Calculated properties

CePtSb (F-43m) by DFT-r2SCAN → unit-cell volume 309.0 Å³, number of formula units Z 4
SrCaScIrO6 (F-43m) by DFT-PBEsol → unit-cell volume (Z = 4) 495.3 Å³
Ge₂Mg₂Rh₃ (R-3m, no. 166) by PET-MAD-S 1.6 (machine-learned potential) → unit-cell volume (hexagonal axes, Z = 3) 328.1 Å³, volume per atom 15.63 Å³
Fe₂Mn₂Rb₃S₆ (C2/m, no. 12) by DFT-r2SCAN → unit-cell volume (26 atoms) 664.8 Å³
BiNZr₃ (Cmcm, no. 63) by DFT-r2SCAN → unit-cell volume (20 atoms) 379.4 Å³, volume per atom 18.97 Å³
C₁₀H₁₀CdI₂N₁₀ (P-1, no. 2) by r2SCAN+rVV10 → unit-cell volume 864.6 Å³, number of atoms in the cell 66
PdPt3Ag2S6 (C2/m) by r2SCAN+SOC → unit-cell volume 448.3 Å³, number of formula units Z 2, volume per atom 18.68 Å³
Ba₃Ge₄Zn₂ (C2/m, no. 12) by DFT-r2SCAN → unit-cell volume (18 atoms) 494.6 Å³, volume per atom 27.48 Å³
3C-CSi (F-43m, no. 216) by RPBE → unit-cell volume (8 atoms) 85.40 Å³
LiMnO₄P (I-4, no. 82) by SevenNet-l3i5 (machine-learned potential) → unit-cell volume 183.7 Å³, number of atoms in the cell 14
Cu₂MnS₂Se₂Ti (Fmm2, no. 42) by PET-OMat-S+D3(BJ) (machine-learned potential) (remark: not the ground state) → unit-cell volume (Z = 4) 644.1 Å³, volume per atom 20.13 Å³
ScCo2Zr (Fm-3m) by DFT-r2SCAN → unit-cell volume 255.7 Å³, number of atoms in the cell 16, volume per atom 15.98 Å³
NTi₄ (Cmmm, no. 65) by PET-OMat-S (machine-learned potential) → unit-cell volume (10 atoms) 146.3 Å³, volume per atom 14.63 Å³
MgGa2SiAs4 (I-42m) by r2SCAN+rVV10 → unit-cell volume (Z = 2) 366.2 Å³
pyrite-type MgTe₂ by PET-OMat-S+D3(BJ) (machine-learned potential) → unit-cell volume 340.3 Å³, number of formula units Z 4
GaSb by PBE+D3 → unit-cell volume 237.6 Å³, number of atoms in the cell 8
Co₂IO₆ (P312, no. 149) by DFT-r2SCAN → unit-cell volume 93.24 Å³, number of atoms in the cell 9
AgAuLaY₃ (I4/mmm, no. 139) by DFT-PBEsol → unit-cell volume 624.6 Å³, number of atoms in the cell 24
AuGa₈Sb (C222, no. 21) by DFT-PBE → unit-cell volume 412.1 Å³, number of formula units Z 2
BrFPb (P4/nmm, no. 129) by DFT-r2SCAN → unit-cell volume (6 atoms) 135.2 Å³
AuCoS₂ (P2/c, no. 13) by DFT-HSE06 → unit-cell volume (8 atoms) 133.1 Å³, volume per atom 16.64 Å³
GeNi₂ (P6₃/mmc, no. 194) by DFT-PBEsol → unit-cell volume (Z = 2) 68.58 Å³
TbFeSi2 (P21/m) by DFT-r2SCAN → unit-cell volume (Z = 2) 130.7 Å³
Te4AsP3S2 (Cm) by r2SCAN+D3(BJ) → unit-cell volume (20 atoms) 521.1 Å³, volume per atom 26.06 Å³